Computed values

BiInSe3 [R3m] | r2SCAN+rVV10 shifted to the HSE06 gap | calculated onset above band gap: 0.24 eV | onset of direct absorption at 10 per μm: 2.14 eV | direct absorption at 589 nm: 7.3 per μm | efficiency of an ideal solar cell 0.5 μm thick by direct absorption: 26.1 %
Al4PAs3 [C2/m] | BEEF-vdW | density of states within about 0.4 eV of the Fermi level: 0.358 states/eV per atom
SrMgAl3 [I-4m2] | vdW-DF3-opt1 | formation energy: -0.26 eV per atom
C20H8F10O4 [P-1] | r2SCAN+rVV10 | distance to the next valence band: 0.01 eV
KOsBr6 [R-3m] | HSE06 | calculated band gap: 1.27 eV
Ca4Zn4SiGe3 [Imm2] | PET-OMat-S (machine-learned potential) | formation energy: -0.51 eV per atom
Ca2GaTaO6 [C2/m] | HSE06 | calculated least direct gap: 5.71 eV | calculated band gap with spin-orbit coupling: 5.69 eV | calculated least direct gap with spin-orbit coupling: 5.69 eV
Hf5Ru [P4/mmm] | SevenNet-0 (machine-learned potential) | volume: 20.6 Å³ per atom
Zn24Be7SiTe32 [P-43m] | HSEsol | formation energy: -0.51 eV per atom
BiZrNbO6 [P-31c] | r2SCAN shifted to the HSE06 gap | refractive index at 589 nm (across c): 2.41 | refractive index at 589 nm (along c): 2.33
GaNbI8 [C2/m], temperature: 600, bands: hse06, carriers: holes, doping: 19 | strained cells' levels (r2SCAN, without spin-orbit coupling) | holes' deformation potential: 0.7 eV
zinc selenide (ZnSe) [R3m], temp. 300 K | r²SCAN | lattice thermal conductivity within one 100 nm grain (a): 7.5 W/(m K) | lattice thermal conductivity within one 100 nm grain (b): 7.5 W/(m K) | lattice thermal conductivity within one 100 nm grain (c): 6.3 W/(m K)
YbTe2 [P4/nmm] | r2SCAN+rVV10 | mean Bader charge (Yb): 1.58 e | mean Bader charge (Te): -0.79 e
CrW2 [C2/m] | GGA-PBEsol | elastic Debye temperature: 391.3 K
α-Al4SiC4(10-10) surface | r²SCAN | surface energy: 1.83 J/m²
AgMnTe2 [P21/m] | r2SCAN+rVV10 | resistivity times mean free path along worst axis: 42.1 ×10⁻¹⁶ Ω m² | spin polarisation of current: 100 %
Sr3HgSb2O9 [P-3m1] | PET-OMat-S (machine-learned potential) | volume: 14.7 Å³ per atom
Au8Al2Bi [C2/m] | r²SCAN | mean Bader charge (Au): -0.58 e | mean Bader charge (Al): 2.00 e | mean Bader charge (Bi): 0.62 e
RhPt9Sn2 [P4/mmm] | r2SCAN with spin–orbit coupling | magnetic anisotropy constant: -2.09 MJ/m³ | magnetic anisotropy energy: -2.5 meV per magnetic atom | spin magnetisation: 0.19 T
Au2TeO6 [P21/c] | HSE06 | calculated band gap: 1.52 eV
HPC-bismuth oxide | r²SCAN | hole mass (in the ab plane): 4.2 m_e | hole mass (along c): 1.1 m_e
Ca6Pd5Au [Immm] | r²SCAN | volume: 21.8 Å³ per atom
SrCoGe [Pnma] | r²SCAN | calculated band gap: 0.19 eV
OsP2(101) on top of monoclinic Ga2O3(100), lattice match 2 | r2SCAN+rVV10 | work of separation: 0.756 J/m² | shortest distance across: 2.52 Å | interface dipole: 0.568 eV